First-principles data

With LDA, we obtain for vacancy-ordered double perovskite rubidium hexachlorotellurate (Fm-3m) a cell volume (Z = 4) of 952.4 Å³.

Calculations on CrFeLa2O6 (P2_1/c) with r2SCAN+U yield a cell volume (20 atoms) of 240.2 Å³ and a volume per atom of 12.01 Å³.

Calculations on ordered Rb0.25K0.75Cl (Pm-3m) with PET-OMAD-S (machine-learned potential) yield a cell volume (8 atoms) of 253.7 Å³.

With PBEsol, we obtain for Ba2HfSe4 (P2_1/m) a cell volume (14 atoms) of 447.8 Å³ and a volume per atom of 31.99 Å³.

With r2SCAN, we obtain for AlO6PdSr2 (I4/m) a cell volume of 229.6 Å³ and a number of formula units Z of 2.

With rev-vdW-DF2, we obtain for HfS3 (P21/m) a cell volume (Z = 2) of 161.8 Å³.

Calculations on Cd2MgS2Te (Imm2) with TPSS yield a cell volume (Z = 2) of 338.8 Å³.

With PBEsol, we obtain for BeCuGaSe3 (Cm) a cell volume of 240.2 Å³ and a number of atoms in the cell of 12.

With PET-OMAD-S (machine-learned potential), we obtain for ordered Rb0.75K0.25I2 (Cm) a cell volume of 1158 Å³ and a number of atoms in the cell of 24.

Calculations on As2CuNa2Ni (P-6m2) with MACE-MPA-0 (machine-learned potential) yield a cell volume (Z = 1) of 125.0 Å³.

Calculations on KNaS2Te (Cmc2_1) with r2SCAN+rVV10 yield a cell volume of 527.2 Å³ and a number of formula units Z of 4.

Calculations on BiGaI10O30Rb4 (C2) with r2SCANh yield a cell volume (92 atoms) of 1609 Å³.